DFT results

| crystal | space group | system | method | remark | result | measured |
|---|---|---|---|---|---|---|
| Ca2Ta2O7 | C2/m | - | r²SCAN shifted to the HSE06 gap | - | onset of direct absorption at 1 per μm 6.44 eV; computed onset above band gap 0.15 eV; onset of direct absorption at 10 per μm 6.47 eV; direct absorption at 589 nm 0.00 per μm; efficiency of an ideal solar cell 0.5 μm thick by direct absorption 0.0 % | - |
| Fe$_{2}$ZrHf | #123 | - | r2SCAN meta-GGA | - | mean interband ε2 from 800 to 2500 nm 36 | - |
| Pt$_{2}$Fe | #189 | - | r2SCAN meta-GGA | - | shear modulus 81.1 GPa; Young's modulus 218 GPa; Poisson ratio 0.34; density 17.1 g/cm³; hydrostatic bulk modulus 232 GPa; universal anisotropy index 0.18 | - |
| BaAgF5 | P-1 | - | HSE06 hybrid DFT | - | computed band gap 3.6 eV | - |
| NbSe$_{5}$ | #63 | - | rev-vdW-DF2 | - | density 5.44 g/cm³; energy above competing phases 48 meV/atom; states at Fermi level 0.28 per eV per atom | - |
| Al$_{9}$PtSr | #194 | - | r2SCAN meta-GGA | - | permittivity at 633 nm (ε1) -8.2; permittivity at 633 nm (ε2) 38 | - |
| AlNi$_{15}$Sb$_{4}$ | #123 | - | r2SCAN meta-GGA | - | mean Bader basin volume (Ni) 11.7 Å³; mean Bader basin volume (Al) 5.5 Å³; mean Bader basin volume (Sb) 16.0 Å³ | - |
| CrMgP$_{2}$O$_{7}$ | #2 | - | r²SCAN+U | - | bulk over shear modulus 1.45; longitudinal sound speed 6.25 km/s; transverse sound speed 3.74 km/s; mean sound speed 4.14 km/s; Debye temperature 543 K; minimum lattice thermal conductivity 1.5 W/(m K) | - |
| Rh$_{2}$Fe | #164 | - | r2SCAN meta-GGA | - | colour CIELAB (L*) 88; colour CIELAB (a*) 1; colour CIELAB (b*) -1; colour CIELAB (C*) 1 | - |
| Li$_{2}$CrVP$_{4}$O$_{14}$ | #1 | - | r²SCAN+U | - | nearest neighbours (P–O) 1.51 Å; nearest neighbours (Li–O) 1.94 Å; nearest neighbours (Cr–O) 1.95 Å; nearest neighbours (V–O) 1.96 Å | - |
| Sn$_{5}$Co$_{2}$Y$_{4}$ | #12 | - | r2SCAN meta-GGA | metallic, and in good metals electrons carry most of the heat | bulk over shear modulus 1.73; longitudinal sound speed 4.35 km/s; transverse sound speed 2.49 km/s; mean sound speed 2.76 km/s; Debye temperature 287 K; minimum lattice thermal conductivity 0.63 W/(m K) | - |
| K$_{2}$TiO$_{3}$ (potassium metatitanate) | #63 | Ta replacing Ti | HSE06 hybrid DFT | further charges may be stable | transition level above valence band (+1/0) 4.32 eV; transition level below conduction band (+1/0) 0.88 eV | - |
| zinc-blende AlSb(110)/cubic InAs(110) heterostructure | - | - | r²SCAN+rVV10 with HSE06 band edges | - | valence offset (film less substrate) 0.186 eV; conduction offset (film less substrate) 1.45 eV | the interface of AlSb with InAs: valence band offset 0.13 eV (AlSb's edge is the higher, (001) face), conduction band offset 1.35 eV (AlSb's edge is the higher, InAs Gamma minimum to AlSb X minima) |
| BeCa$_{2}$SiF$_{2}$ | #194 | - | r2SCAN meta-GGA | - | bulk modulus 73 GPa | - |
| RuNiV$_{2}$ | #123 | - | r2SCAN meta-GGA | - | elastic constant (C11) 255 GPa; elastic constant (C12) 181 GPa; elastic constant (C13) 198 GPa; elastic constant (C33) 328 GPa; elastic constant (C44) 119 GPa; elastic constant (C66) 132 GPa | - |
| ZnCd$_{3}$Te$_{4}$ | #215 | Cd-on-Zn antisite, in the growth that favours it most | r²SCAN+rVV10 with HSE06 band edges | - | formation energy with Fermi level in mid gap -0.04 eV | - |